DFT results

r2SCAN+rVV10 gives SnP₂S₆ [#5] a cell volume of 2263 Å³ and a number of formula units Z of 10.

r2SCAN predicts that Rh₁₂Ir₃Cu [#123] has a cell volume V (Z = 1) of 219.4 Å³.

WC predicts that matlockite-type PbFI (remark: doubtful: it relaxed to a cell whose proportions differ from the given one's by over 8%) has a unit cell volume of 156.0 Å³ and a number of atoms in the cell of 6.

PBE+U predicts that EuPd₂Al₃ [#191] has a unit-cell volume (Z = 3) of 339.5 Å³.

r2SCAN+rVV10 predicts that AlSiTe₃ [#162] has a volume of the conventional unit cell (10 atoms) of 292.6 Å³ and a volume per atom of 29.26 Å³.

r2SCAN gives La₂ScAu₃Al₄ [#115] a cell volume V of 216.6 Å³, a number of atoms in the cell of 10 and a volume per atom of 21.66 Å³.

BEEF-vdW gives Pt₄Au₂InGa [#123] a cell volume V (16 atoms) of 271.8 Å³ and a volume per atom of 16.99 Å³.

r2SCAN predicts that BaPbCu₂F₈ [#97] has a unit cell volume (24 atoms) of 372.0 Å³.